Cu₂HgSnS₂Se₂ (P1), at 2 GPa / r²SCAN / optical reflectivity at a wavelength of 589 nm: 29.32 % / refractive index at 589 nm: 3.020 / 589 nm extinction coefficient: 0.965 / refractive index at 193 nm: 2.088 / 193 nm extinction coefficient: 1.639
HgSnSeTe (P63mc), at 3 GPa / r2SCAN+rVV10 / optical reflectivity at a wavelength of 589 nm: 38.08 % / refractive index at 589 nm: 3.692 / 589 nm extinction coefficient: 1.355 / refractive index at 193 nm: 1.362 / 193 nm extinction coefficient: 2.178